Calculated properties

r2SCAN predicts that Cu₃V(PO₄)₄ (Pm, No. 6) has a principal component of the electric field gradient at the vanadium site of 7.60 ×10²¹ V/m², an electric field gradient asymmetry η at the vanadium nucleus of 0.39, a magnitude of e²qQ/h at the V site of 9.56 MHz and a max. NQR freq. (V) of 2.02 MHz.

r2SCAN predicts that La₂FeIr₄Ge₃ (P4̄m2, No. 115) has a La 5d PDOS at EF (states/eV/La atom) of 0.70, a La 4f PDOS at EF (states/eV/La atom) of 0.076, a Fe 3d PDOS at EF (states/eV/Fe atom) of 0.81, an Ir 5d PDOS at EF (states/eV/Ir atom) of 0.31, a Ge 4s PDOS at EF (states/eV/Ge atom) of 0.031 and a Ge 4p PDOS at EF (states/eV/Ge atom) of 0.33.

r2SCAN predicts that fcc La (Fm-3m) (no spin) has a formation energy of 0.01 eV/atom.

r2SCAN gives Nb₂MoPd (P4/mmm, No. 123) a Re εr at 633 nm wavelength of 7.8 and an imaginary permittivity ε″ at 633 nm of 33.

rVV10 gives NbS₂Cl₂ (C2/m, No. 12) a wavenumber of the lowest-lying optical phonon at the Brillouin zone centre (negative if imaginary) of 88.68 1/cm.

HSE06 gives TbSb (Fm-3m) an undoped Seebeck coefficient α at 300 K (scattering rate ∝ DOS) of -1 μV/K, an undoped Seebeck coefficient α at 600 K (scattering rate ∝ DOS) of -3 μV/K and an undoped Seebeck coefficient α at 900 K (scattering rate ∝ DOS) of -4 μV/K.

r2SCAN+rVV10 with HSE06 band edges predicts that α-CaF₂(110) on a tetragonal NiF₂(100) substrate has a valence band discontinuity ΔEv (positive if higher in CaF₂) of -0.875 eV and a conduction band discontinuity ΔEc (positive if higher in CaF₂) of 2.63 eV.

r2SCAN predicts that MgAu₃Zn (P2₁/m, No. 11) has an unscreened free-electron (Drude) plasma energy of 7.18 eV, a minimum unscreened plasma energy over polarizations of 6.20 eV, a −Re(ε)/Im(ε) at a wavelength of 633 nm of 1.9, a solar absorptivity of the opaque material of 20 %, a visible transmittance T_vis at a film thickness of 10 nm of 33 % and a spectral extent of optical hyperbolicity of 0.00 eV.

GW (G0W0 from r2SCAN) gives CsInZnSe₂ (Cmme, No. 67) a computed direct band gap of 0.549 eV.

PBEsol gives YInSe₂ (R3̄m, No. 166) an elastic stiffness c13 of 28.83 GPa, an elastic stiffness c33 of 80.61 GPa, an elastic stiffness c44 of 29.48 GPa, a Voigt-Reuss-Hill Poisson ratio ν_VRH of 0.251, a longitudinal sound speed in the polycrystalline material of 3.719 km/s and a polycrystalline transverse sound velocity of 2.145 km/s.

r2SCAN+SOC gives electrons as charge carriers in Al₅O₃N₃ (Pmm2, No. 25) a thermoelectric power (TEP) at 600 K with doping of 1e+18 per cubic centimetre of -550 μV/K, a thermoelectric power (TEP) at 600 K with doping of 1e+19 per cubic centimetre of -354 μV/K, a thermoelectric power (TEP) at 600 K with doping of 1e+20 per cubic centimetre of -173 μV/K and a thermoelectric power (TEP) at 600 K with doping of 1e+21 per cubic centimetre of -63 μV/K.

PET-OMat-S (machine-learned potential) gives YNi₂Ga (P6₃/mmc, No. 194) (-4.5% biaxial strain in the (0001) plane, other dimensions held) a strain energy of 66.32 meV atom⁻¹ and an average of the two in-plane principal stresses (tension taken as positive) of -15.92 GPa.

r2SCAN and r2SCAN+rVV10 predicts that HgZnSe₂ (Cm, No. 8) has an electronic part of the relative permittivity (εel) of 9.09, an ε_ionic of 6.82, an optical refractive index of 3.01, a birefringence magnitude of 0.071, a reflectivity below the band gap of 0.252 and an αel of 17.7 Å³ per formula unit.

r2SCAN predicts that YOs2Si2 (I4/mmm) (remark: metallic, and in good metals electrons carry most of the heat) has a B/G ratio of 1.91, a longitudinal wave velocity of 5.35 km/s, a transverse elastic wave velocity vt of 2.97 km/s, an average speed of sound of 3.31 km/s, a ΘD of 386 K and a minimal lattice thermal conductivity (k_min) of 0.96 W m⁻¹ K⁻¹.

r2SCAN gives La6MgGe2S14 (P3) (at 600 K) an ω at 50% κph accumulation (100 nm grains) of 41 1/cm and an ω at 90% κph accumulation (100 nm grains) of 85 1/cm.

r2SCAN predicts that Rb₃CmO₄ (P2/c, No. 13) has a computed SOC-corrected band gap of 0.64 eV.

r2SCAN with HSE06 band edges predicts that Sr on Ca's site in SrCaO2 (I41/amd) (in the growth that favours it most) has a defect formation energy at the valence band maximum (q = 0) of -0.01 eV.

LDA gives a Co₄Ga₃Ge(110) slab (P4/mmm, No. 123) (6.0 Å film) a density of states within about 0.2 eV of the Fermi energy of 0.696 states/eV per atom, a spin polarization P close to the Fermi level of -1.00 % and a largest atomic spin magnetic moment of 0.029 μB.

r2SCAN+rVV10 predicts that CrV₃S₈ (P6̄m2, No. 187) (remark: metallic, and in good metals electrons carry most of the heat) has a B/G ratio of 1.64, a longitudinal wave velocity of 4.91 km/s, a transverse elastic wave velocity vt of 2.84 km/s, an average speed of sound of 3.16 km/s, a ΘD of 364 K and a minimal lattice thermal conductivity (k_min) of 0.88 W m⁻¹ K⁻¹.

r2SCAN+U+rVV10 gives Cs₂CoBr₄Cl₂ (Immm, No. 71) a color coordinate L* of 35, a CIE 1976 a* coordinate of 0.00, a CIE 1976 b* coordinate of -23 and a C* of 23.

r2SCAN predicts that CdMnS₂ (Pmm2, No. 25) (remark: not the ground state) has a formation energy of -0.96 eV/atom.

r2SCAN+rVV10 predicts that amorphous Al₀.₅₇Si₀.₃₆P₀.₀₇O₁.₇₅ (remark: a learned potential made the glass) has a k_min(300 K) in the Cahill-Pohl model of 1.2 W m⁻¹ K⁻¹, a Cahill minimum lattice thermal conductivity κ_min at high temperature of 1.4 W m⁻¹ K⁻¹, a longitudinal sound velocity vl of 6.49 km/s and a transverse acoustic velocity of 3.76 km/s.

PBEsol+DMFT gives LiCu₃MnSe₄ (P4̄3m, No. 215) a largest paramagnetic-state d-shell local moment at long times of 3.731 μB and a largest instantaneous d-shell moment m_inst of 3.888 μB.

RPA on RPBE's orbitals, for r2SCAN's lowest face gives YCo2B2 (I4/mmm) a surface formation energy calculated within the random-phase approximation (RPA) of 2.20 J/m2.

r2SCAN predicts that a neutral Si vacancy in Fe5SiB2 (I4/mcm) (Si-rich) has an unrelaxed E_form of 2.44 eV.

r2SCAN predicts that NaInGe (F4̄3m, No. 216) has a shortest In–Ge distance of 2.86 Å and a shortest Na–Ge distance of 2.86 Å.

r2SCAN+U gives CoMnP₂O₇ (P1, No. 1) an electron effective mass mn* (density of states) of 32 m0, an effective DOS Nc (T = 300 K) of 4.6e+21 cm^-3, a ΔE to next CB (same spin) of 0.84 eV, a valence-band hole effective mass of 3.7 m0, a DOS effective mass m*_DOS (holes) of 6.0 m0 and a hole effective density of states (Nv) at 300 K of 3.7e+20 cm^-3.

r2SCAN+U predicts that Na₂BaMnF₆ (R3, No. 146) has a computed energy gap of 4.06 eV.

HSE06 gives Al incorporated on the Si sublattice complexed with a Si-on-Hf antisite defect in hafnon (HfSiO₄) (remark: Al_Si–Si_Hf(+1) can rearrange into a lower defect; Al_Si–Si_Hf can rearrange into a lower defect; the host may rearrange around Al_Si–Si_Hf(+1)) a complex binding energy for Al_{Si}[0] + Si_{Hf}[1+] → (Al_{Si}–Si_{Hf})[1+] (positive means attraction) of 0.95 eV.

r2SCAN+rVV10 gives Na₈Bi₂Te (Immm, No. 71) a formation energy of -0.64 eV/atom.

r2SCAN+SOC predicts that WCrP₂ (Pmc2₁, No. 26) has an anisotropy constant K of 1.24 MJ/m³ and an anisotropy energy E_ani of 0.42 meV per magnetic atom.

r2SCAN gives ordered Pd₂Sb₀.₅P₀.₅ (Cmc2₁, No. 36) an unscreened free-electron (Drude) plasma energy of 3.77 eV, a minimum unscreened plasma energy over polarizations of 3.54 eV, an energy of the lowest-lying plasmon of 17.28 eV, a −Re(ε)/Im(ε) at a wavelength of 633 nm of 0.20, a solar absorptivity of the opaque material of 40 % and a visible transmittance T_vis at a film thickness of 10 nm of 25 %.